Calculated properties

crystal; symmetry; case; method; result
SrCuPS4; I-4; -; r2SCAN+rVV10; C16 -4.0 GPa
BaSr2Te3; P-3m1; electrons; r2SCAN with spin–orbit coupling; "absolute Seebeck coefficient S(T = 600 K) at doping level N = 1e+18 cm⁻³ -576 μV/K; absolute Seebeck coefficient S(T = 600 K) at doping level N = 1e+19 cm⁻³ -379 μV/K; absolute Seebeck coefficient S(T = 600 K) at doping level N = 1e+20 cm⁻³ -191 μV/K; absolute Seebeck coefficient S(T = 600 K) at doping level N = 1e+21 cm⁻³ -54 μV/K"